When Ca6 In5 Zn1 in Cmmm, orthorhombic is calculated with r2SCAN meta-GGA, the elastic constant (C44) is 39.6 GPa, the elastic constant (C55) is 39.8 GPa and the elastic constant (C66) is 9.0 GPa.

We ran r2SCAN+rVV10 on C11H18CdO10 in P-1, triclinic and found that its elastic constant (C45) is -2.1 GPa, its elastic constant (C46) is -2.7 GPa and its elastic constant (C56) is 0.6 GPa.

When double perovskite Sr2CoUO6 is calculated with r2SCAN+U, the elastic constant (C11) is 198 GPa, the elastic constant (C12) is 93.1 GPa, the elastic constant (C13) is 100 GPa, the elastic constant (C22) is 181 GPa, the elastic constant (C23) is 92.7 GPa and the elastic constant (C33) is 188 GPa.

We ran r2SCAN meta-GGA on Fe1 Ga1 Mn2 N1 in C2/m, monoclinic and found that its elastic constant (C44) is 85.8 GPa, its elastic constant (C55) is 76.5 GPa, its elastic constant (C66) is 87.1 GPa, its elastic constant (C15) is 1.0 GPa, its elastic constant (C25) is -3.2 GPa and its elastic constant (C35) is 13.0 GPa.

When Ta3Nb2B6 in Cmmm is calculated with r2SCAN meta-GGA, the elastic constant (C11) is 584 GPa, the elastic constant (C12) is 137 GPa, the elastic constant (C13) is 181 GPa, the elastic constant (C22) is 592 GPa, the elastic constant (C23) is 165 GPa and the elastic constant (C33) is 518 GPa.

We ran r2SCAN meta-GGA on In4 Ir1 Ni1 Sc2 in Amm2, orthorhombic and found that its elastic constant (C11) is 121 GPa, its elastic constant (C12) is 106 GPa, its elastic constant (C13) is 81.4 GPa, its elastic constant (C22) is 132 GPa, its elastic constant (C23) is 83.6 GPa and its elastic constant (C33) is 147 GPa.

We ran r2SCAN meta-GGA on Ba1 O2 Pd1 in Cmcm, orthorhombic and found that its elastic constant (C44) is 34.5 GPa, its elastic constant (C55) is 20.0 GPa and its elastic constant (C66) is 16.8 GPa.

We ran r2SCAN meta-GGA on Sm1 Zn2 in Imma, orthorhombic and found that its elastic constant (C44) is 28.4 GPa, its elastic constant (C55) is 45.1 GPa and its elastic constant (C66) is 27.6 GPa.

When As1 Cr1 O5 in P21/c, monoclinic is calculated with r2SCAN+U+rVV10, the elastic constant (C46) is -3.6 GPa.

We ran r2SCAN meta-GGA on Fe4 Mn1 Ta1 in F-43m, cubic and found that its elastic constant (C11) is 299 GPa, its elastic constant (C12) is 108 GPa and its elastic constant (C44) is 115 GPa.

When Cu2 Rh1 Sc8 in C2/m, monoclinic is calculated with r2SCAN meta-GGA, the elastic constant (C44) is 48.9 GPa, the elastic constant (C55) is 22.6 GPa, the elastic constant (C66) is 50.8 GPa, the elastic constant (C15) is -2.1 GPa, the elastic constant (C25) is 0.8 GPa and the elastic constant (C35) is -4.5 GPa.

When C12H8O10P2W2 in P-1, triclinic is calculated with r2SCAN+rVV10, the elastic constant (C11) is 20.1 GPa, the elastic constant (C12) is 4.8 GPa, the elastic constant (C13) is 7.4 GPa, the elastic constant (C22) is 21.4 GPa, the elastic constant (C23) is 10.3 GPa and the elastic constant (C33) is 25.0 GPa.